{"formula": "Co3Ga2Ge", "sg": "Cmmm", "xc": "DFT (r2SCAN)", "cell volume [Å³]": 140.4, "number of atoms in the cell": 12}
{"formula": "TiRu8", "sg": "I4/mmm", "xc": "PET-MAD-S 1.6 (machine-learned potential)", "cell volume V (18 atoms) [Å³]": 249.0, "volume per atom [Å³]": 13.83}
{"formula": "CaCH2O3Cl", "sg": "C2/m", "xc": "SevenNet-0 (machine-learned potential)", "cell volume V (Z = 4) [Å³]": 394.7, "volume per atom [Å³]": 12.34}
{"formula": "WTaB2", "sg": "Imma, No. 74", "xc": "DFT (r2SCAN)", "unit-cell volume [Å³]": 172.2, "number of formula units Z": 4}
{"formula": "Sn2In3Mg2", "sg": "P-1, No. 2", "xc": "DFT (r2SCAN)", "unit cell volume [Å³]": 173.5, "number of formula units Z": 1, "volume per atom [Å³]": 24.79}
{"formula": "BaHfB2O6", "sg": "R-3c, No. 167", "xc": "DFT (r2SCAN)", "unit cell volume (hexagonal axes) [Å³]": 781.2, "number of atoms in the cell": 60}
{"formula": "IrCu2Al4", "sg": "Cmmm", "xc": "HSE12s+SOC", "unit cell volume [Å³]": 201.9, "number of atoms in the cell": 14}
{"formula": "L12 Rh3Zr", "xc": "DFT (r2SCAN)", "volume of the conventional unit cell (Z = 1) [Å³]": 60.68}
{"formula": "AgY2RbS4", "sg": "P-6m2, No. 187", "xc": "DFT (PBEsol)", "volume of the unit cell (Z = 1) [Å³]": 188.1}
{"formula": "AlGa2As2Sb", "sg": "Cm, No. 8", "xc": "DFT-LDA", "cell volume V (Z = 4) [Å³]": 577.1}
{"formula": "CaIn2", "sg": "R-3m", "xc": "DFT (PBEsol)", "volume of the unit cell (hexagonal axes, 9 atoms) [Å³]": 252.9, "volume per atom [Å³]": 28.10}
{"formula": "V2O", "sg": "P-3m1", "xc": "DFT (PBEsol)", "cell volume [Å³]": 30.72, "number of formula units Z": 1}
{"formula": "ScTa8", "sg": "I4/mmm", "xc": "hybrid DFT (HSE06)", "unit-cell volume (Z = 2) [Å³]": 336.2, "volume per atom [Å³]": 18.68}
{"formula": "Zn6S2Se3Te", "sg": "Pm", "xc": "MACE-MPA-0 (machine-learned potential)", "unit cell volume [Å³]": 280.8, "number of atoms in the cell": 12}
{"formula": "Bi2SmO4Cl", "sg": "P4/mmm, No. 123", "xc": "DFT (r2SCAN)", "remark": "doubtful: the cell isn't fully relaxed", "volume of the conventional unit cell [Å³]": 137.2, "number of atoms in the cell": 8, "volume per atom [Å³]": 17.15}
{"formula": "Co2Sm3Ge3", "sg": "Cmcm, No. 63", "xc": "DFT (r2SCAN)", "unit-cell volume (32 atoms) [Å³]": 643.8, "volume per atom [Å³]": 20.12}
{"formula": "Ta5Co", "sg": "C2/m", "xc": "DFT (PBEsol)", "cell volume V [Å³]": 196.6, "number of atoms in the cell": 12}
{"formula": "ilmenite-type BiNaO3", "xc": "DFT (PBEsol)", "cell volume V (hexagonal axes) [Å³]": 436.1, "number of formula units Z": 6}
{"formula": "Sb2SiS6", "sg": "Fdd2, No. 43", "xc": "DFT (r2SCAN)", "volume of the unit cell [Å³]": 2037, "number of formula units Z": 8, "volume per atom [Å³]": 28.29}
{"formula": "CuIn", "sg": "R-3m", "xc": "PET-MAD-S 1.6 (machine-learned potential)", "conventional cell volume (hexagonal axes) [Å³]": 105.4, "number of atoms in the cell": 6, "volume per atom [Å³]": 17.56}
{"formula": "Ti2HfMoC4", "sg": "P2/m", "xc": "optB86b-vdW", "unit-cell volume [Å³]": 85.27, "number of atoms in the cell": 8, "volume per atom [Å³]": 10.66}
{"formula": "AlCdAgTe3", "sg": "Cm, No. 8", "xc": "r2SCAN+D4", "unit-cell volume (Z = 2) [Å³]": 382.1}
{"formula": "Sn3Ge13", "sg": "P3m1", "xc": "GFN1-xTB (tight binding)", "unit cell volume [Å³]": 411.1, "number of atoms in the cell": 16, "volume per atom [Å³]": 25.69}
{"formula": "TiCdCu2SeS3", "sg": "Cm, No. 8", "xc": "DFT (r2SCAN)", "volume of the unit cell (Z = 2) [Å³]": 333.3, "volume per atom [Å³]": 20.83}
{"formula": "InNb4B2P", "sg": "P-6m2, No. 187", "xc": "r2SCAN+D3(BJ)+SOC", "cell volume [Å³]": 121.4, "number of formula units Z": 1}
{"formula": "Al4Mo", "sg": "I4/m, No. 87", "xc": "SevenNet-0 (machine-learned potential)", "remark": "doubtful: it relaxed to a cell whose proportions differ from the given one's by over 8%", "unit cell volume [Å³]": 153.5, "number of formula units Z": 2}
{"formula": "SnS", "sg": "P-6m2", "xc": "PET-OMat-S (machine-learned potential)", "unit-cell volume (Z = 1) [Å³]": 50.24, "volume per atom [Å³]": 25.12}
{"formula": "NiRu2", "sg": "P-3m1, No. 164", "xc": "TM", "unit cell volume [Å³]": 38.18, "number of atoms in the cell": 3}
{"formula": "PdBaF4", "sg": "P4_2/mmc, No. 131", "xc": "r2SCAN+rVV10", "conventional cell volume [Å³]": 237.8, "number of atoms in the cell": 12}
{"formula": "SeI3", "sg": "C2/m, No. 12", "xc": "r2SCAN+rVV10", "unit-cell volume [Å³]": 645.4, "number of atoms in the cell": 16}
{"formula": "Sc3MgGeN5", "sg": "Pm, No. 6", "xc": "DFT (r2SCAN)", "cell volume [Å³]": 237.6, "number of formula units Z": 2}
{"formula": "AlInBa2O5", "sg": "P6_3/mmc, No. 194", "xc": "DFT (r2SCAN)", "cell volume V [Å³]": 587.9, "number of atoms in the cell": 36}